| crystal | symmetry | method | result |
|---|---|---|---|
| trigonal AgBiTeO₆ | P3̄1c | DFT (r2SCAN) | Vzz(Te) 4.54 ×10²¹ V/m²; EFG asymmetry parameter η at the Te site 0.00; Vzz(O) -12.1 ×10²¹ V/m²; EFG asymmetry parameter η at the O site 0.74; magnitude of e²qQ/h at the O site 7.50 MHz; highest-frequency O NQR line 2.07 MHz |
| BaAgP | I41md | r²SCAN+rVV10 | Vzz(Ba) -7.00 ×10²¹ V/m²; EFG asymmetry parameter η at the Ba site 0.52; magnitude of e²qQ/h at the Ba site 39.9 MHz; highest-frequency Ba NQR line 20.8 MHz; Vzz(Ag) 24.7 ×10²¹ V/m²; EFG asymmetry parameter η at the Ag site 0.01 |
| Cs2SrNb2O7 | C2/m | DFT (r2SCAN) | Vzz(Cs) 8.25 ×10²¹ V/m²; EFG asymmetry parameter η at the Cs site 0.01; magnitude of e²qQ/h at the Cs site 0.684 MHz; highest-frequency Cs NQR line 0.147 MHz; Vzz(Sr) 0.67 ×10²¹ V/m²; EFG asymmetry parameter η at the Sr site 0.33 |
| orthorhombic Y₂Cu₃Zn | Fmmm | DFT (r2SCAN) | Vzz(Zn) 8.14 ×10²¹ V/m²; EFG asymmetry parameter η at the Zn site 0.09; magnitude of e²qQ/h at the Zn site 24.0 MHz; highest-frequency Zn NQR line 7.19 MHz |
| monoclinic Tl₂H₂Se | C2/m | r²SCAN+rVV10 | Vzz(Tl) -10.6 ×10²¹ V/m²; EFG asymmetry parameter η at the Tl site 0.04; Vzz(H) 3.22 ×10²¹ V/m²; EFG asymmetry parameter η at the H site 0.00; magnitude of e²qQ/h at the H site 0.222 MHz; highest-frequency H NQR line 0.167 MHz |
| cubic As₄O₆ | - | r²SCAN+rVV10 | Vzz(As) -28.9 ×10²¹ V/m²; EFG asymmetry parameter η at the As site 0.00; magnitude of e²qQ/h at the As site 217 MHz; highest-frequency As NQR line 109 MHz; Vzz(O) 12.3 ×10²¹ V/m²; EFG asymmetry parameter η at the O site 0.72 |
| orthorhombic AuZn₂ | Cmcm | DFT (r2SCAN) | Vzz(Zn) 2.11 ×10²¹ V/m²; EFG asymmetry parameter η at the Zn site 0.53; magnitude of e²qQ/h at the Zn site 6.23 MHz; highest-frequency Zn NQR line 1.78 MHz |
| tetragonal Ta₄CrRu₃ | P4/mmm | DFT (r2SCAN) | Vzz(Cr) 2.83 ×10²¹ V/m²; EFG asymmetry parameter η at the Cr site 0.00; magnitude of e²qQ/h at the Cr site 10.3 MHz; highest-frequency Cr NQR line 5.13 MHz |
| rhombohedral PdHfF₆ | R3̄ | DFT (r2SCAN) | Vzz(Hf) -2.82 ×10²¹ V/m²; EFG asymmetry parameter η at the Hf site 0.03; magnitude of e²qQ/h at the Hf site 230 MHz; highest-frequency Hf NQR line 49.3 MHz; Vzz(F) 8.42 ×10²¹ V/m²; EFG asymmetry parameter η at the F site 0.19 |
| EuYPb6 | P4/mmm | DFT (r2SCAN) | Vzz(Eu) 2.37 ×10²¹ V/m²; EFG asymmetry parameter η at the Eu site 0.01; magnitude of e²qQ/h at the Eu site 51.8 MHz; highest-frequency Eu NQR line 15.5 MHz; Vzz(Y) -1.05 ×10²¹ V/m²; EFG asymmetry parameter η at the Y site 0.07 |
| triclinic C₁₂H₁₄N₂O₃S | P1̄ | r²SCAN+rVV10 | Vzz(S) 5.97 ×10²¹ V/m²; EFG asymmetry parameter η at the S site 0.61; magnitude of e²qQ/h at the S site 10.0 MHz; highest-frequency S NQR line 5.31 MHz |
| trigonal CsYSnI₆ | P312 | r²SCAN+rVV10 | Vzz(Sn) -0.78 ×10²¹ V/m²; EFG asymmetry parameter η at the Sn site 0.00; Vzz(I) -17.3 ×10²¹ V/m²; EFG asymmetry parameter η at the I site 0.59; magnitude of e²qQ/h at the I site 287 MHz; highest-frequency I NQR line 81.2 MHz |
| orthorhombic ScZr₂ | Cmcm | DFT (r2SCAN) | Vzz(Sc) -1.48 ×10²¹ V/m²; EFG asymmetry parameter η at the Sc site 0.97; magnitude of e²qQ/h at the Sc site 7.85 MHz; highest-frequency Sc NQR line 1.51 MHz |
| tetragonal Cs₄NpF₁₀ | I4/m | r²SCAN+U | Vzz(Cs) 8.24 ×10²¹ V/m²; EFG asymmetry parameter η at the Cs site 0.35; magnitude of e²qQ/h at the Cs site 0.684 MHz; highest-frequency Cs NQR line 0.145 MHz |
| tetragonal AgGa₂Se₄ | P4̄2m | r²SCAN+rVV10 | Vzz(Ag) -4.16 ×10²¹ V/m²; EFG asymmetry parameter η at the Ag site 0.00; Vzz(Ga) 1.76 ×10²¹ V/m²; EFG asymmetry parameter η at the Ga site 0.05; magnitude of e²qQ/h at the Ga site 7.26 MHz; highest-frequency Ga NQR line 3.63 MHz |
| rhombohedral Sr₂Au₆Ga₃ | R3̄c | DFT (r2SCAN) | Vzz(Sr) 2.38 ×10²¹ V/m²; EFG asymmetry parameter η at the Sr site 0.00; magnitude of e²qQ/h at the Sr site 17.5 MHz; highest-frequency Sr NQR line 2.92 MHz; Vzz(Ga) -4.44 ×10²¹ V/m²; EFG asymmetry parameter η at the Ga site 0.64 |